Computed values

Within r2SCAN+rVV10, LiCaAs in Pnma is found to have a unit cell volume of 242.8 Å³ and a number of atoms in the cell of 12.